DFT results

MnSn2O2Cl2 (space group C2/m, no. 12)
functional: DFT-HSE06
remark: not the ground state
magnetic moment: 5.00 μB per formula unit

Co2V4O13 (space group C2/m, no. 12)
functional: DFT-r2SCAN
total spin moment per formula unit: 0.00 μB